{"formula": "La12Fe6Ge", "sg": "Im-3", "xc": "r2SCAN meta-GGA", "11 component of the elastic stiffness tensor in Voigt notation [GPa]": 45.7, "12 component of the elastic stiffness tensor in Voigt notation [GPa]": 30.5, "44 component of the elastic stiffness tensor in Voigt notation [GPa]": 14.3}
{"formula": "Sr(SCN)2", "sg": "C2/c", "xc": "r2SCAN meta-GGA", "46 component of the elastic stiffness tensor in Voigt notation [GPa]": -5.2}
{"formula": "Mn2Pt9Ag", "sg": "P4/mmm", "xc": "r2SCAN meta-GGA", "11 component of the elastic stiffness tensor in Voigt notation [GPa]": 293, "12 component of the elastic stiffness tensor in Voigt notation [GPa]": 192, "13 component of the elastic stiffness tensor in Voigt notation [GPa]": 186, "33 component of the elastic stiffness tensor in Voigt notation [GPa]": 297, "44 component of the elastic stiffness tensor in Voigt notation [GPa]": 94.8, "66 component of the elastic stiffness tensor in Voigt notation [GPa]": 102}
{"formula": "cubic perovskite CsGeBr3", "xc": "r²SCAN+rVV10", "11 component of the elastic stiffness tensor in Voigt notation [GPa]": 61.0, "12 component of the elastic stiffness tensor in Voigt notation [GPa]": 11.6, "44 component of the elastic stiffness tensor in Voigt notation [GPa]": 12.2}
{"formula": "Sr8Bi5I", "sg": "I-4", "xc": "r²SCAN+rVV10", "11 component of the elastic stiffness tensor in Voigt notation [GPa]": 64.9, "12 component of the elastic stiffness tensor in Voigt notation [GPa]": 14.0, "13 component of the elastic stiffness tensor in Voigt notation [GPa]": 13.5, "33 component of the elastic stiffness tensor in Voigt notation [GPa]": 65.8, "44 component of the elastic stiffness tensor in Voigt notation [GPa]": 16.0, "66 component of the elastic stiffness tensor in Voigt notation [GPa]": 16.4}
{"formula": "Cr2C", "sg": "P-3m1", "xc": "r2SCAN meta-GGA", "11 component of the elastic stiffness tensor in Voigt notation [GPa]": 391, "12 component of the elastic stiffness tensor in Voigt notation [GPa]": 37.2, "13 component of the elastic stiffness tensor in Voigt notation [GPa]": 41.4, "33 component of the elastic stiffness tensor in Voigt notation [GPa]": 315, "44 component of the elastic stiffness tensor in Voigt notation [GPa]": 95.9, "14 component of the elastic stiffness tensor in Voigt notation [GPa]": -15.7}
{"formula": "SrCoO3", "sg": "Cmc21", "xc": "r²SCAN+U", "44 component of the elastic stiffness tensor in Voigt notation [GPa]": 72.5, "55 component of the elastic stiffness tensor in Voigt notation [GPa]": 84.3, "66 component of the elastic stiffness tensor in Voigt notation [GPa]": 87.9}
{"formula": "LaNi2Zn3", "sg": "P6/mmm", "xc": "r2SCAN meta-GGA", "11 component of the elastic stiffness tensor in Voigt notation [GPa]": 150, "12 component of the elastic stiffness tensor in Voigt notation [GPa]": 68.3, "13 component of the elastic stiffness tensor in Voigt notation [GPa]": 91.0, "33 component of the elastic stiffness tensor in Voigt notation [GPa]": 158, "44 component of the elastic stiffness tensor in Voigt notation [GPa]": 49.0}